Computed values

With r²SCAN+rVV10, we obtain for rhombohedral AuScS2 (space group R-3m) a calculated minimum direct band gap of 2.20 eV.
With r2SCAN meta-GGA, we obtain for orthorhombic LuTi2Ge (space group Cmcm) a density ρ of 7.40 g/cm³, an E_compound − E_competing phases of 8 meV atom⁻¹ and a cohesive energy of the solid of 4.97 eV/atom.
With r²SCAN+rVV10, we obtain for tetragonal Cd2PI (space group P-4m2) a shear elastic modulus of 12.3 GPa and a Young's modulus E of 33.6 GPa.
Experimentally, AlP (F-43m) has a smallest direct gap of 3.62 eV (zincblende, 298 K). Calculations on cubic AlP with DFT (PBEsol) yield a calculated minimum direct band gap of 3.152 eV.
With DFT (PBE), we obtain for NiCo2S4 (space group Fd-3m) a net magnetization of 0.0 μB per atom.
With LAK, we obtain for AgAuI2 (space group I4/mcm) (remark: doubtful: it includes the strain energy of another functional's geometry) an E_form of -0.1 eV/atom.
Calculations on SnCdSe2 (space group R-3m) with PET-OMAD-S (machine-learned potential) (remark: without LO-TO splitting) yield a highest Γ-point phonon frequency of 148 cm^-1.
With r2SCAN meta-GGA, we obtain for orthorhombic ordered Ba0.5Ca0.5HfO3 (space group Pmc21) a density ρ of 7.62 g/cm³, an E_compound − E_competing phases of 45 meV atom⁻¹ and a cohesive energy of the solid of 7.00 eV/atom.
Calculations on hexagonal CoBe3 (space group P63/mmc) with r2SCAN meta-GGA yield a density ρ of 4.37 g/cm³, a cohesive energy of the solid of 4.22 eV/atom and a density of states at the Fermi level of 0.41 per eV per atom.
With DFT (PBE), we obtain for cubic AuZn2 (space group Fm-3m) an E_form of -0.1 eV/atom.
With MS2, we obtain for cubic InB3As4 (space group P-43m) an atomic volume of 17 Å³ per atom.
Calculations on trigonal RbNiIO6 (space group P312) with r²SCAN+rVV10 yield an atomic volume of 15 Å³ per atom.
Calculations on tetragonal YRu2Si2 (space group I4/mmm) (constrained to the LaRu2Si2 lattice) with DFT (PBEsol) yield a c-axis resistivity scaling figure of merit (ρ_0λ) of 10.27 10⁻¹⁶ Ω m².
Calculations on tetragonal RbGa3 (space group I-4m2) with r2SCAN meta-GGA yield a density ρ of 4.95 g/cm³, an E_compound − E_competing phases of -49 meV atom⁻¹ and a cohesive energy of the solid of 2.54 eV/atom.
With PBEsol, with HSE06's band energies, we obtain for CaCdGe2O6 (space group R3) (carriers: electrons) an acoustic phonon contribution to electron resistivity (to the nearest 5%) of 5 % and a DOS effective mass m*_d of electrons with HSE06 band energies of 0.30 m_e.
With PET-MAD-S 1.6 (machine-learned potential), we obtain for trigonal WTaCSi (space group P3m1) an incompressibility of 233 GPa.
Calculations on monticellite (CaMgSiO4) with r2SCAN meta-GGA yield a calculated band gap of 5.5 eV.
Measurements on KZnF3 (Pm-3m) find a = 4.06 Å (perovskite, cubic perovskite cell) and a density of 4.024 g/cm³ (cubic perovskite, 295 K, X-ray density). With DFT (PBEsol), we obtain for perovskite KZnF3 a lattice parameter a of 4.058 Å, a density ρ of 4.012 g/cm³, a nearest-neighbor distance averaged over all atoms of 2.197 Å and an average distance d_avg from Zn to the 6 nearest atoms of 2.029 Å.
Measurements on K2O (cubic, Fm-3m) find a density of 2.3 g/cm³. Calculations on orthorhombic K2O (space group Pnma) with HSE06+D3 yield a calculated minimum direct band gap of 4.10 eV and a density ρ of 2.83 g/cm³.
In the lab, unstrained TiB2 (P6/mmm) shows a resistivity of 6.6 μΩ cm (single crystal, 298 K). Calculations on hexagonal TiB2 (space group P6/mmm) (constrained to the MgB2 lattice) with r2SCAN meta-GGA yield a room-temperature resistivity of 10 μΩ·cm.
With r²SCAN+rVV10, we obtain for rhombohedral Sr3SnSe4 (space group R-3m) an atomic volume of 30 Å³ per atom.
With DFT (PBE), we obtain for monoclinic LiLuO2 (space group P21/c) (compare: structure) a volume per atom (PBE) of 10.71 Å³ per atom and a formation energy (DFT-PBE) of -2.858 eV/atom.
Calculations on tetragonal Al3P2As (space group I-4m2) with PET-OMat-S (machine-learned potential) yield a Hill shear modulus of 43.91 GPa, an isotropic Young's modulus in the Voigt–Reuss–Hill (VRH) scheme of 110.7 GPa, a C11 of 144.7 GPa, a C12 of 30.46 GPa, a C13 of 56.77 GPa and a C33 of 116.6 GPa.
Calculations on a sheet of YInSSe2 (space group R3m) (3 layers) with PET-OMat-S+D3(BJ) (machine-learned potential) yield a cleavage energy of 0.4 J m⁻².